DFT results

## CoSiF6 (R-3), at 600 K
r2SCAN+U results
median free path (heat carriers): 11 nm
median speed (heat carriers): 3.5 km/s
median lifetime (heat carriers): 3.0 ps

## SmCsTe2 (#166)
r2SCAN+rVV10 results
electron effective mass: 0.46 m_e

## Co–Fe–B glass (50 at.% Co, 39 at.% Fe and 11 at.% B)
r2SCAN results
remark: a learned potential made the glass
harmonic heat capacity (100 K): 0.232 J/(g K)
harmonic heat capacity (150 K): 0.323 J/(g K)
harmonic heat capacity (200 K): 0.374 J/(g K)
harmonic heat capacity (250 K): 0.404 J/(g K)
harmonic heat capacity (300 K): 0.423 J/(g K)
harmonic heat capacity (400 K): 0.444 J/(g K)

## AlRhTi2 (#216)
r2SCAN results
unscreened plasma energy of free electrons: 2.72 eV
lowest plasmon: 16.35 eV
sunlight absorbed by an opaque piece: 46 %
daylight through a 10 nm film: 14 %
mean interband ε2 from 800 to 2500 nm: 13

## WNb2HfN4 (#187), (11-20)-oriented surface, 4.5 Å slab
r2SCAN results
mean distance to the nearest neighbour: 1.999 Å
distance between the film's outermost nuclei: 3.151 Å
shortest distance between two atoms: 1.892 Å

## CaMnP2O7 (P-1), at 600 K
r2SCAN+U results
frequency below which heat is carried (50%): 75 cm-1
frequency below which heat is carried (90%): 549 cm-1

## Sr3SiO (#74)
r2SCAN + SOC results
remark: The undoped crystal's own electrons and holes change the coefficient by 10 μV/K or more up to 10¹⁸ per cm³ at 600 K and up to 10¹⁹ at 900 K, and the second set's often at heavier doping and lower temperature too. Those values hang on the gap, and on giving electrons and holes the same relaxation time. r2SCAN usually makes a gap too narrow. HSE06 gives these bands a gap of 0.58 eV
undoped Seebeck coefficient (c, 300 K): 65 μV/K
undoped Seebeck coefficient (c, 600 K): 15 μV/K
undoped Seebeck coefficient (c, 900 K): 9 μV/K

## Ir5PdAl6 (Cmmm)
r2SCAN results
states at the Fermi level per eV per atom of its element (Ir 5d): 0.36
states at the Fermi level per eV per atom of its element (Pd 4d): 0.39
states at the Fermi level per eV per atom of its element (Al 3p): 0.14